Formula & Symmetry & Method & Remark & Magnetic moment [μB/formula unit] \\
\hline
K$_{6}$Na$_{3}$Rh$_{2}$O$_{9}$ & P-1 & r2SCAN & - & 0.00 \\
RbMgCrBr6 & P312 & PBEsol & another spin order may be lower & 3.00 \\